First-principles data

- NbSnS2Se2 [C2/m], 2D slab, layer number N = 1: HSE06+D3(BJ) (remark: doubtful: it includes the strain energy of another functional's geometry) E_f -0.56 eV/atom
- strontium platinum arsenide (Sr4PtAs2) [I-42d]: HSE06 E_f -1.11 eV/atom
- La2Pt4Ge3Si [P-4m2]: r2SCAN E_f -1.07 eV/atom
- tin bismuth telluride (SnBiTe3) [P2_1/m]: rSCAN (remark: doubtful: it includes the strain energy of another functional's geometry) E_f -0.22 eV/atom
- β-Ni2As2O7: r2SCAN+U E_f -1.38 eV/atom
- AgVNO5 [P-1]: r2SCAN+U+rVV10 E_f -1.15 eV/atom
- zinc indium sulfide (ZnIn5S8) [F-43m]: r2SCAN E_f -0.74 eV/atom
- Pt3CuZn4 [I4/mmm]: r2SCAN E_f -0.51 eV/atom
- Ba-Pt-In-Ga compound Ba3Pt4In2Ga2 [P-3m1]: r2SCAN E_f -0.76 eV/atom
- silver chromium fluoride (AgCrF6) [P-1]: r2SCAN+U+rVV10 E_f -2.15 eV/atom
- tantalum nickel germanide (TaNiGe) [Pnma]: r2SCAN E_f -0.45 eV/atom
- Hf-Pd-Zn compound HfPd9Zn2 [P4/mmm]: r2SCAN E_f -0.52 eV/atom
- AgCuIn2Se2S2 [P1]: rev-vdW-DF2 (remark: doubtful: it includes the strain energy of another functional's geometry) E_f -0.45 eV/atom
- Cr [Pm-3n], no spin: r2SCAN E_f 0.35 eV/atom
- BaGeF6 [R-3]: optPBE-vdW E_f -3.20 eV/atom
- ordered LaGa0.75Al0.25 [Pmm2]: r2SCAN E_f -0.62 eV/atom